{"formula": "In7As2Sb5", "sg": "R3m", "xc": "r2SCAN", "volume of the conventional unit cell (hexagonal axes, 42 atoms) [Å³]": 1398}
{"formula": "Pd9SnPb2", "sg": "P-3m1", "xc": "AM05", "conventional cell volume [Å³]": 194.7, "number of formula units Z": 1, "volume per atom [Å³]": 16.23}
{"formula": "orthorhombic antimony trisulfide", "xc": "rev-vdW-DF2", "volume of the unit cell [Å³]": 484.2, "number of formula units Z": 4}
{"formula": "trigonal AlCuCo", "sg": "P3m1, trigonal", "xc": "MACE-MPA-0 (machine-learned potential)", "unit cell volume [Å³]": 36.54, "number of formula units Z": 1, "volume per atom [Å³]": 12.18}
{"formula": "cubic NiMn2Cr", "sg": "Fm-3m, cubic", "xc": "MEAM (force field)", "unit-cell volume (Z = 4) [Å³]": 190.4}
{"formula": "monoclinic Zn2NiCuSi", "sg": "P2/m, monoclinic", "xc": "r²SCAN+rVV10", "volume of the unit cell (10 atoms) [Å³]": 131.3}
{"formula": "orthorhombic Ti7ZrC2N2", "sg": "Imm2, orthorhombic", "xc": "r2SCAN", "unit cell volume (24 atoms) [Å³]": 316.4}
{"formula": "monoclinic InLa2K3S6", "sg": "C2/m, monoclinic", "xc": "r²SCAN+rVV10", "volume of the conventional unit cell (24 atoms) [Å³]": 649.9, "volume per atom [Å³]": 27.08}
{"formula": "tetragonal Al2SbBi", "sg": "P-4m2, tetragonal", "xc": "r2SCAN", "cell volume V (4 atoms) [Å³]": 123.2}
{"formula": "orthorhombic BiIn3Ag2", "sg": "Fmm2, orthorhombic", "xc": "PET-OMat-S (machine-learned potential)", "cell volume V [Å³]": 596.8, "number of formula units Z": 4}
{"formula": "hexagonal Sn3Pd2Y3", "sg": "P-62m, hexagonal", "xc": "PBEsol", "unit cell volume [Å³]": 181.8, "number of atoms in the cell": 8}
{"formula": "orthorhombic GeSiO4", "sg": "Cmmm, orthorhombic", "xc": "PBEsol", "unit cell volume (12 atoms) [Å³]": 104.4, "volume per atom [Å³]": 8.701}